DFT results

Task: estimate the r²SCAN result for Pt₅Pd₄Mg₄ [I4/m, No. 87].
Answer: E_hull 25 meV atom⁻¹, E_coh 4.58 eV per atom, density of states at the Fermi level 0.49 per eV per atom, band value of the electronic specific heat coefficient 15.1 mJ/(mol K²), mass density 12.49 g/cc and DFT+SOC formation energy -0.583 eV per atom

Q: What does PBEsol+DMFT give for SrNbO3 [I4/mcm]?
A: The γel is 4.445 mJ/(mol K²).

Q: What does PBEsol+DMFT give for IrNiCu [I4mm]?
A: The γel is 11.559 mJ/(mol K²).

Task: estimate the PBEsol+DMFT result for CoAl₄ [Cmmm, No. 65].
Answer: γel 3.630 mJ/(mol K²)

Task: estimate the PBEsol+DMFT result for AlTi₂N [R-3m, No. 166].
Answer: γel 5.492 mJ/(mol K²)
In the lab, AlTi2N (MAX phase, P63/mmc) shows a Sommerfeld coefficient of 5.92 mJ/(mol K²) (low-temperature heat capacity).

Task: estimate the r²SCAN result for Ga₂ZnTi₆ [C2/m, No. 12].
Answer: E_hull 77 meV atom⁻¹, E_coh 4.21 eV per atom, density of states at the Fermi level 0.73 per eV per atom, band value of the electronic specific heat coefficient 15.48 mJ/(mol K²) and mass density 5.56 g/cc

Task: estimate the PBEsol+DMFT result for Mn₄Fe [I4/m, No. 87] (at the lattice parameters of FeNi₄).
Answer: γel 37.780 mJ/(mol K²)

Task: estimate the r2SCAN+U+rVV10 result for cobalt(II) tetrafluoroborate (Co(BF4)2) [C2/c, No. 15].
Answer: isochoric molar heat capacity at 50 K 45 J/(mol K), isochoric molar heat capacity at 100 K 90 J/(mol K), isochoric molar heat capacity at 200 K 150 J/(mol K), isochoric molar heat capacity at 298 K 187 J/(mol K), isochoric molar heat capacity at 600 K 240 J/(mol K) and isochoric molar heat capacity at 1000 K 261 J/(mol K)

Task: estimate the PBEsol+DMFT result for MoRb₃Se₄ [I-43m, No. 217].
Answer: γel 27.616 mJ/(mol K²)

Task: estimate the r2SCAN+U result for RhCoAgF₆ [P312, No. 149].
Answer: S_vib(50 K) 27.9 J/(mol K), S_vib(100 K) 77.4 J/(mol K), S_vib(200 K) 167.4 J/(mol K), S_vib(298 K) 238.5 J/(mol K), S_vib(600 K) 381.6 J/(mol K) and S_vib(1000 K) 493.2 J/(mol K)

Task: estimate the PBEsol+DMFT result for Ni2CoCuIn2 [P3m1].
Answer: γel 18.678 mJ/(mol K²)

Task: estimate the PBEsol+DMFT result for Co3PdTe8 [C2/m] (-1.6% uniaxial strain along [010]).
Answer: γel 13.73 mJ/(mol K²)

Q: What does PBEsol+DMFT give for D019 InTi₃ [P6₃/mmc, No. 194]?
A: The γel is 12.004 mJ/(mol K²).

Q: What does r²SCAN give for HfNiRhGa [F-43m]?
A: The E_hull is 91 meV atom⁻¹, the E_coh is 5.53 eV per atom, the density of states at the Fermi level is 0.38 per eV per atom, the band value of the electronic specific heat coefficient is 3.56 mJ/(mol K²), the mass density is 11.62 g/cc and the DFT+SOC formation energy is -0.706 eV per atom.

Task: estimate the PET-OMAD-S (machine-learned potential) result for Al₃Ni₂Ru [P4/mmm, No. 123].
Answer: entropy at 298.15 K 149.34 J/(mol K)

Task: estimate the r²SCAN result for Ni₅B₁₆ [Pmma, No. 51].
Answer: E_hull 77 meV atom⁻¹, E_coh 5.87 eV per atom, density of states at the Fermi level 0.23 per eV per atom, band value of the electronic specific heat coefficient 11.3 mJ/(mol K²) and mass density 5.03 g/cc